DFT results

Crystal & Space group & Case & Theory & Remark & Result \\
\hline
Mo & Im-3m & isolated Al impurity & r2SCAN & it replaces Mo & solution energy E_sol (elemental solute reference) -0.69 eV; ΔH_sol at saturation 0.33 eV; volume change -1.5 Å³ per solute atom; strongest impurity–vacancy binding energy (vacancy on a neighbouring site) 0.03 eV \\
Cu2MgSbS4 & I-42m & - & r2SCAN & - & resistivity–mean free path product along the worst axis 62.9 ×10⁻¹⁶ Ω m² \\
inverse spinel MgFe2O4 & Imma & (011) face, terminated by a half-occupied layer of Mg over Fe & r2SCAN+U & - & occupied surface-state energy relative to the VBM 0.35 eV; depth of empty surface states below the conduction band minimum 0.19 eV; direction-averaged surface stress (tensile positive) -2.3 N/m \\
Hg2SnF6 & P-1 & - & HSE06 & - & calculated smallest direct gap 3.84 eV; calculated E_g^SOC 3.38 eV; calculated smallest same-k valence-to-conduction gap with SOC 3.83 eV \\
Yb2Si2O7 & C2/m & N substituting for O (site 1 of 3), 4.76% N & PBEsol & - & DOS within ~0.4 eV of E_F 2.855 states/eV per atom \\
ordered InP0.8Sb0.2 & I-4m2 & - & PET-OMAD-S (machine-learned potential) & - & incompressibility 59 GPa \\
Mn2P3O10 & P-1 & - & r2SCAN+U & - & density-of-states mass of conduction electrons 6.0 m_e; effective conduction band density of states (300 K) 3.7e+20 per cm³; splitting between the lowest CB and the next like-spin CB 0.06 eV; energy distance to the bottom of the conduction band of opposite spin 2.28 eV; effective mass of holes 7.0 m_e; hole DOS effective mass 5.1 m_e \\
HfRh3Ga2 & P-3m1 & - & r2SCAN & - & V_zz at the Hf nucleus -2.40 ×10²¹ V/m²; η of the EFG at Hf 0.00; absolute value of the nuclear quadrupole coupling constant of hafnium 196 MHz; frequency of the uppermost Hf NQR line 41.9 MHz \\
Ca2PtSnO6 & P21/c & calcium-on-platinum antisite (CaPt) & HSE06 & further charges may be stable & ε(−2/−1) − E_v 0.50 eV; E_c − ε(−2/−1) 2.25 eV \\
C10H8N6O4Tl2 & P21/c & - & r2SCAN+rVV10 & - & calculated smallest same-k valence-to-conduction gap with SOC 2.17 eV \\
Hf4C3 & R-3m & - & PBEsol & - & atomic volume 13.9 Å³ per atom \\
Ba2CaAu4Ge3 & P-4m2 & - & r2SCAN & - & plasma frequency ω_p 3.25 eV; Fermi-surface rms average of v_F 4.87 ×10⁵ m/s; product of resistivity and mean free path 24.0 ×10⁻¹⁶ Ω m²; minimum plasma frequency 2.70 eV; ħω_p (max) 3.50 eV; electrical resistivity times electron mean free path (ρ·λ) for transport along the best axis 20.9 ×10⁻¹⁶ Ω m² \\
Y2CuN & Cmcm & - & r2SCAN & - & unscreened Drude plasma energy 2.49 eV; smallest eigenvalue of the unscreened plasma frequency tensor 1.72 eV; lowest volume plasmon energy E_p 13.00 eV; solar absorptance of an opaque sample 57 %; T_lum (film thickness 10 nm) 42 %; width of the hyperbolic frequency range 0.00 eV \\
BaCrHfO6 & P-1 & - & r2SCAN & - & calculated band gap 1.68 eV \\
Hf4RhAg & P4/mmm & - & HSE06 & - & DOS within ~0.4 eV of E_F 0.440 states/eV per atom \\
LaYAs2Te2 & Pmc21 & periodic 1/1 multilayer & r2SCAN & - & ΔE_f -1.40 eV/atom \\